DFT results

| compound | space group | case | functional | transition level ε(0/−1) measured from the VBM [eV] | transition level ε(0/−1) measured down from the CBM [eV] |
|---|---|---|---|---|---|
| tetragonal Ag2MgSnS4 | I-4, No. 82 | N incorporated on the S sublattice (N_S) | HSE06 | 0.72 | 1.20 |